Crystal; Space group; Theory; Energy separation to the next valence band of the same spin [eV]
VRhMnO6; P-31c; r2SCAN+U; 0.00
MgCuP2O7; C2; r2SCAN; 0.25
Sr2CoN2; I4/mmm; r2SCAN; 0.15
layered perovskite potassium tetrafluoronickelate(II); -; r2SCAN+U; 0.00
FeNaKBr4; P21; r2SCAN+U+rVV10; 0.00
ZnAgGdP2; P3m1; r2SCAN; 0.00
MoYO4; C2/c; r2SCAN+U; 0.11
Ti3TeI4Br3; P3m1; r2SCAN+U+rVV10; 0.07
MnFeSi2O6; C2/c; r2SCAN+U; 0.02
NiHgCsCl6; C2; r2SCAN+U+rVV10; 0.01
MnNa2GeS4; I-4; r2SCAN; 0.35
Pu2OBr8; Immm; r2SCAN+rVV10; 0.00